DFT results

* orthorhombic LaNi2Al3 (Cmcm, no. 63): PBE conventional cell volume 411.8 Å³, number of formula units Z 4
* orthorhombic Mg3(PO4)2 (Cmce, no. 64): HSE06 conventional cell volume 513.8 Å³, number of formula units Z 4, volume per atom 9.880 Å³
* Bi2AlReO8 (Pm): r2SCAN conventional cell volume (Z = 1) 195.7 Å³
* monoclinic Ba5SrAg4 (C2/m, no. 12): r2SCAN conventional cell volume 791.0 Å³, number of formula units Z 2, volume per atom 39.55 Å³